First-principles data

With rSCAN, we obtain for θ-tantalum nitride a unit-cell volume of 21.56 Å³ and a number of formula units Z of 1.

Calculations on B2 NiMn (space group Pm3̄m) with SevenNet-l3i5 (machine-learned potential) yield a unit cell volume of 24.83 Å³ and a number of atoms in the cell of 2.